Simulation summary

Task: estimate the r²SCAN+rVV10 result for As1 Te1 Th1 (P4/nmm, tetragonal).
Answer: cell volume (6 atoms) 163.9 Å³ and volume per atom 27.32 Å³

Q: What does r2SCAN meta-GGA give for CmNiSnH2 (P63/mmc)?
A: The cell volume is 136.8 Å³, the number of atoms in the cell is 10 and the volume per atom is 13.68 Å³.

Q: What does vdW-DF-cx give for N1 W1 (P6₃/mmc, hexagonal)?
A: The cell volume is 40.55 Å³, the number of formula units Z is 2 and the volume per atom is 10.14 Å³.

Task: estimate the PET-OMAD-S (machine-learned potential) result for Ga5 Sc4 Sr1 (P4/mmm, tetragonal).
Answer: cell volume (10 atoms) 197.2 Å³ and volume per atom 19.72 Å³

Task: estimate the r2SCAN meta-GGA result for Cr1 Nb1 Pt5 (Amm2, orthorhombic).
Answer: cell volume (140 atoms) 2127 Å³

Q: What does HSE06 hybrid DFT give for As1 B4 P3 (P-43m, cubic)?
A: The cell volume is 96.12 Å³, the number of atoms in the cell is 8 and the volume per atom is 12.01 Å³.

Task: estimate the HSE06 hybrid DFT result for F6 Tl1 U1 (R-3, rhombohedral).
Answer: cell volume (hexagonal axes) 457.1 Å³ and number of atoms in the cell 24

Q: What does HSE06 hybrid DFT give for Zn2SiO4 (I-42d)?
A: The cell volume (Z = 4) is 319.8 Å³ and the volume per atom is 11.42 Å³.

Q: What does r2SCAN meta-GGA give for Ba2Ca2Mn3O9 (P3)?
A: The cell volume is 213.4 Å³, the number of atoms in the cell is 16 and the volume per atom is 13.34 Å³.

Q: What does r2SCAN meta-GGA give for TiS (P-6m2)?
A: The cell volume is 29.66 Å³, the number of atoms in the cell is 2 and the volume per atom is 14.83 Å³.

Task: estimate the rev-vdW-DF2 result for Pb1 S1 (I4/mmm, tetragonal).
Answer: cell volume (Z = 2) 106.0 Å³

Task: estimate the r2SCAN meta-GGA result for Ca1 O3 V1 (Imma, orthorhombic).
Answer: cell volume (Z = 4) 213.6 Å³